Formula, Symmetry, Functional, Result
Fe6SiGe, "P4/mmm, #123", SevenNet-0 (machine-learned potential), unit cell volume (8 atoms) 91.46 Å³
Fe4PtCo4, "I4/mmm, #139", GGA-PBEsol, unit cell volume 204.6 Å³; number of atoms in the cell 18
Be3Cd3S2Se4, "P3m1, #156", B3LYP, unit cell volume (12 atoms) 270.7 Å³
Mn2CaO4, "Pbcm, #57", B3LYP, unit cell volume (28 atoms) 316.4 Å³; volume per atom 11.30 Å³
KAg5Cl8, P-1, r2SCAN+rVV10, unit cell volume (14 atoms) 326.9 Å³
CoLi2Si4O10, "P212121, #19", r2SCAN+U, unit cell volume 919.4 Å³; number of atoms in the cell 68; volume per atom 13.52 Å³
SnTiF6, "Fm-3m, #225", r²SCAN, unit cell volume (32 atoms) 619.2 Å³
AlCuMo, "P4/nmm, #129", PET-MAD-S 1.6 (machine-learned potential), unit cell volume 84.03 Å³; number of formula units Z 2
PtPd2Fe, "P4/mmm, #123", SevenNet-l3i5 (machine-learned potential), unit cell volume 59.26 Å³; number of atoms in the cell 4; volume per atom 14.82 Å³
PtPd4, "Fmmm, #69", GGA-PBEsol, unit cell volume (Z = 4) 292.5 Å³
WNb5, "P2/m, #10", r²SCAN, unit cell volume (Z = 1) 105.4 Å³; volume per atom 17.56 Å³
magnesium germanium diphosphide, "P-4m2, #115", r²SCAN, unit cell volume 87.57 Å³; number of atoms in the cell 4
phosphorus(V) chloride, "R3m, #160", r2SCAN+D4, unit cell volume (hexagonal axes) 526.3 Å³; number of formula units Z 3
Zr5Al2C3, R-3m, PET-OMat-S (machine-learned potential), unit cell volume (hexagonal axes) 497.0 Å³; number of formula units Z 3; volume per atom 16.57 Å³
BaNiS2O8, "C2/m, #12", r2SCAN+U, unit cell volume (Z = 2) 328.3 Å³
Cs2CuBi, Cmcm, r²SCAN, unit cell volume 681.3 Å³; number of atoms in the cell 16; volume per atom 42.58 Å³
KAgC2, P4/mmm, PET-OMat-S (machine-learned potential), unit cell volume 100.7 Å³; number of atoms in the cell 4; volume per atom 25.16 Å³
CrS2, P-3m1, rev-vdW-DF2, unit cell volume (Z = 1) 50.26 Å³
Cd2TeS, "P3m1, #156", r2SCAN+rVV10, unit cell volume 118.4 Å³; number of atoms in the cell 4
calcium metavanadate, "C2/m, #12", r²SCAN, unit cell volume 255.1 Å³; number of atoms in the cell 18; volume per atom 14.17 Å³
zirconium(II) oxide, "P4/nmm, #129", GGA-PBEsol, unit cell volume (4 atoms) 50.13 Å³
ScMnCo, Cmcm, r²SCAN, unit cell volume 363.8 Å³; number of formula units Z 8
half-Heusler SnPdHf, "F-43m, #216", MACE-MPA-0+D3(BJ) (machine-learned potential), unit cell volume 251.0 Å³; number of atoms in the cell 12
NbTi3O8, P2/m, GGA-PBE, unit cell volume (12 atoms) 132.2 Å³